Compound & Space group & Theory & Remark & Result \\
\hline
MgCd$_{3}$Te$_{4}$ & P$\bar{4}$3m, No. 215 & r2SCAN+SOC & - & relaxation-time-normalized electrical conductivity of the undoped crystal at 900 K 0.00075 ×10¹⁸ per Ω m s \\
As$_{2}$P & C2/m, No. 12 & HSE06+SOC & - & relaxation-time-normalized electrical conductivity of the undoped crystal at 900 K 0.0013 ×10¹⁸ per Ω m s \\
Sc$_{2}$Te$_{3}$ & C2/m, No. 12 & r2SCAN+SOC & The undoped crystal's own electrons and holes change the coefficient by 10 μV/K or more up to 10¹⁹ per cm³ at 300 K, up to 10²⁰ at 600 K and up to 10²⁰ at 900 K, and the second set's often at heavier doping and lower temperature too. Those values, of which some even have their sign reversed, hang on the overlap, and on giving electrons and holes the same relaxation time. r2SCAN can close a real gap. HSE06 gives these bands a gap of 0.22 eV & intrinsic conductivity per unit relaxation time (σ/τ) along the best-conducting principal axis at T = 300 K 3.3 ×10¹⁸ per Ω m s; intrinsic conductivity per unit relaxation time (σ/τ) along the best-conducting principal axis at T = 600 K 6.6 ×10¹⁸ per Ω m s; intrinsic conductivity per unit relaxation time (σ/τ) along the best-conducting principal axis at T = 900 K 11 ×10¹⁸ per Ω m s; electrical conductivity divided by relaxation time (undoped, second-best conducting axis, 300 K) 3.2 ×10¹⁸ per Ω m s; electrical conductivity divided by relaxation time (undoped, second-best conducting axis, 600 K) 6.5 ×10¹⁸ per Ω m s; electrical conductivity divided by relaxation time (undoped, second-best conducting axis, 900 K) 10 ×10¹⁸ per Ω m s \\
Ba$_{2}$TeSe$_{5}$ & Cm, No. 8 & r2SCAN+SOC & The undoped crystal's own electrons and holes change the coefficient by 10 μV/K or more up to 10¹⁸ per cm³ at 600 K and up to 10¹⁹ at 900 K, and the second set's often at heavier doping and lower temperature too. Those values, of which some even have their sign reversed, hang on the gap, and on giving electrons and holes the same relaxation time. r2SCAN usually makes a gap too narrow. HSE06 gives these bands a gap of 0.99 eV & intrinsic conductivity per unit relaxation time (σ/τ) along the best-conducting principal axis at T = 300 K 3e-05 ×10¹⁸ per Ω m s; intrinsic conductivity per unit relaxation time (σ/τ) along the best-conducting principal axis at T = 600 K 0.036 ×10¹⁸ per Ω m s; intrinsic conductivity per unit relaxation time (σ/τ) along the best-conducting principal axis at T = 900 K 0.50 ×10¹⁸ per Ω m s; electrical conductivity divided by relaxation time (undoped, second-best conducting axis, 300 K) 2e-05 ×10¹⁸ per Ω m s; electrical conductivity divided by relaxation time (undoped, second-best conducting axis, 600 K) 0.029 ×10¹⁸ per Ω m s; electrical conductivity divided by relaxation time (undoped, second-best conducting axis, 900 K) 0.45 ×10¹⁸ per Ω m s \\
Au$_{2}$AsP$_{2}$ & C2/m, No. 12 & r2SCAN+SOC & The undoped crystal's own electrons and holes change the coefficient by 10 μV/K or more up to 10²⁰ per cm³ at 300 K, up to 10²⁰ at 600 K and up to 10²⁰ at 900 K, and the second set's often at heavier doping and lower temperature too. Those values, of which some even have their sign reversed, hang on the overlap, and on giving electrons and holes the same relaxation time. r2SCAN can close a real gap. HSE06 gives these bands no gap & undoped electrical conductivity normalised by relaxation time τ (third principal axis, 300 K) 2.4 ×10¹⁸ per Ω m s; undoped electrical conductivity normalised by relaxation time τ (third principal axis, 600 K) 3.3 ×10¹⁸ per Ω m s; undoped electrical conductivity normalised by relaxation time τ (third principal axis, 900 K) 4.8 ×10¹⁸ per Ω m s \\
stannite-type Cu$_{2}$CdGeTe$_{4}$ & - & r2SCAN+SOC & The undoped crystal's own electrons and holes change the coefficient by 10 μV/K or more up to 10¹⁹ per cm³ at 300 K, up to 10²⁰ at 600 K and up to 10²⁰ at 900 K, and the second set's often at heavier doping and lower temperature too. Those values, of which some even have their sign reversed, hang on the gap, and on giving electrons and holes the same relaxation time. r2SCAN usually makes a gap too narrow. HSE06 gives these bands a gap of 0.48 eV & conductivity-to-relaxation-time ratio (undoped, a direction, 300 K) 0.91 ×10¹⁸ per Ω m s; conductivity-to-relaxation-time ratio (undoped, a direction, 600 K) 2.9 ×10¹⁸ per Ω m s; conductivity-to-relaxation-time ratio (undoped, a direction, 900 K) 5.5 ×10¹⁸ per Ω m s; intrinsic c-axis conductivity per unit relaxation time (σ$_{c}$/τ) at T = 300 K 0.87 ×10¹⁸ per Ω m s; intrinsic c-axis conductivity per unit relaxation time (σ$_{c}$/τ) at T = 600 K 2.7 ×10¹⁸ per Ω m s; intrinsic c-axis conductivity per unit relaxation time (σ$_{c}$/τ) at T = 900 K 4.9 ×10¹⁸ per Ω m s \\
Al$_{2}$SiTe & I$\bar{4}$2d, No. 122 & HSE06+SOC & - & conductivity-to-relaxation-time ratio (undoped, a direction, 900 K) 0.0012 ×10¹⁸ per Ω m s; intrinsic c-axis conductivity per unit relaxation time (σ$_{c}$/τ) at T = 900 K 0.00075 ×10¹⁸ per Ω m s \\
Ca$_{2}$ZnAsN & P2$_{1}$/m, No. 11 & r2SCAN+SOC & The undoped crystal's own electrons and holes change the coefficient by 10 μV/K or more up to 10¹⁸ per cm³ at 900 K, and the second set's often at heavier doping and lower temperature too. Those values hang on the gap, and on giving electrons and holes the same relaxation time. r2SCAN usually makes a gap too narrow. HSE06 gives these bands a gap of 1.45 eV & relaxation-time-normalized electrical conductivity of the undoped crystal at 600 K 0.00064 ×10¹⁸ per Ω m s; relaxation-time-normalized electrical conductivity of the undoped crystal at 900 K 0.031 ×10¹⁸ per Ω m s \\
Ba$_{2}$TiSe$_{2}$S$_{2}$ & I4/mmm, No. 139 & HSE06+SOC & - & conductivity-to-relaxation-time ratio (undoped, a direction, 300 K) 0.0028 ×10¹⁸ per Ω m s; conductivity-to-relaxation-time ratio (undoped, a direction, 600 K) 0.24 ×10¹⁸ per Ω m s; conductivity-to-relaxation-time ratio (undoped, a direction, 900 K) 1.4 ×10¹⁸ per Ω m s; intrinsic c-axis conductivity per unit relaxation time (σ$_{c}$/τ) at T = 300 K 0.0018 ×10¹⁸ per Ω m s; intrinsic c-axis conductivity per unit relaxation time (σ$_{c}$/τ) at T = 600 K 0.12 ×10¹⁸ per Ω m s; intrinsic c-axis conductivity per unit relaxation time (σ$_{c}$/τ) at T = 900 K 0.50 ×10¹⁸ per Ω m s \\
LiSrN & P42/mmc & HSE06+SOC & - & conductivity-to-relaxation-time ratio (undoped, a direction, 600 K) 6.6e-05 ×10¹⁸ per Ω m s; conductivity-to-relaxation-time ratio (undoped, a direction, 900 K) 0.0051 ×10¹⁸ per Ω m s; intrinsic c-axis conductivity per unit relaxation time (σ$_{c}$/τ) at T = 600 K 0.00011 ×10¹⁸ per Ω m s; intrinsic c-axis conductivity per unit relaxation time (σ$_{c}$/τ) at T = 900 K 0.0082 ×10¹⁸ per Ω m s \\
NbO$_{2}$ & C2/m, No. 12 & HSE06+SOC & - & intrinsic conductivity per unit relaxation time (σ/τ) along the best-conducting principal axis at T = 300 K 0.0074 ×10¹⁸ per Ω m s; intrinsic conductivity per unit relaxation time (σ/τ) along the best-conducting principal axis at T = 600 K 0.53 ×10¹⁸ per Ω m s; intrinsic conductivity per unit relaxation time (σ/τ) along the best-conducting principal axis at T = 900 K 2.7 ×10¹⁸ per Ω m s; electrical conductivity divided by relaxation time (undoped, second-best conducting axis, 300 K) 0.0073 ×10¹⁸ per Ω m s; electrical conductivity divided by relaxation time (undoped, second-best conducting axis, 600 K) 0.43 ×10¹⁸ per Ω m s; electrical conductivity divided by relaxation time (undoped, second-best conducting axis, 900 K) 1.8 ×10¹⁸ per Ω m s \\
CdGaSbSe & R3m, No. 160 & r2SCAN+SOC & The undoped crystal's own electrons and holes change the coefficient by 10 μV/K or more up to 10¹⁸ per cm³ at 600 K and up to 10¹⁸ at 900 K, and the second set's often at heavier doping and lower temperature too. Those values hang on the gap, and on giving electrons and holes the same relaxation time. r2SCAN usually makes a gap too narrow. HSE06 gives these bands a gap of 0.74 eV & conductivity-to-relaxation-time ratio (undoped, a direction, 300 K) 0.00015 ×10¹⁸ per Ω m s; conductivity-to-relaxation-time ratio (undoped, a direction, 600 K) 0.028 ×10¹⁸ per Ω m s; conductivity-to-relaxation-time ratio (undoped, a direction, 900 K) 0.20 ×10¹⁸ per Ω m s; intrinsic c-axis conductivity per unit relaxation time (σ$_{c}$/τ) at T = 300 K 8.8e-05 ×10¹⁸ per Ω m s; intrinsic c-axis conductivity per unit relaxation time (σ$_{c}$/τ) at T = 600 K 0.020 ×10¹⁸ per Ω m s; intrinsic c-axis conductivity per unit relaxation time (σ$_{c}$/τ) at T = 900 K 0.17 ×10¹⁸ per Ω m s \\